DFT results

cubic Au(111) with an orthorhombic ScAlN₂(100) overlayer by r²SCAN+rVV10 (remark: carriers leaked into the film; an idealized interface; this method failed its lab check) → frozen-ion inverse interfacial capacitance -0.7 m²/F, clamped-ion EOT penalty -0.3 Å
Ba6NiCu (P-31c) by r²SCAN → elastic stiffness c33 26.69 GPa, elastic stiffness c44 5.81 GPa, Poisson's ratio (Hill) 0.255, longitudinal acoustic velocity (polycrystalline average) 2.304 km s⁻¹, shear sound speed (polycrystalline) 1.322 km s⁻¹, Debye temperature (elastic) 118.5 K
Mg₂Rh₃Bi (P3̄m1) by r²SCAN → shear modulus 61 GPa, E-modulus 160 GPa
HgCd₃Te₄ (P4̄m2) by r²SCAN → binding energy E_b of the Frohlich hole polaron 12 meV, electron Fröhlich polaron binding energy 4 meV